Simulation summary

compound  space group  theory  result
hexagonal WMoN4  No. 194  r2SCAN  conventional cell volume 114.4 Å³; number of formula units Z 2
hexagonal Lu2PtSi3  No. 191  r2SCAN  conventional cell volume (Z = 2) 221.6 Å³
tetragonal AgCuAl2S4  No. 82  PET-MAD-S 1.6 (machine-learned potential)  conventional cell volume (Z = 2) 316.2 Å³
tetragonal MnRe3Ga4Si4  No. 107  SOGGA11  conventional cell volume (24 atoms) 337.2 Å³; volume per atom 14.05 Å³
monoclinic hafnium(IV) telluride  No. 12  rVV10  conventional cell volume (Z = 2) 188.3 Å³; volume per atom 31.39 Å³
orthorhombic Na4Mo3O10Cl2  No. 42  r2SCAN  conventional cell volume (Z = 4) 1145 Å³
Tl2PbO4  Fd-3m  HSE06  conventional cell volume (Z = 8) 922.9 Å³
TlSb2  P6/mmm  PET-MAD-S 1.6 (machine-learned potential)  conventional cell volume (3 atoms) 86.50 Å³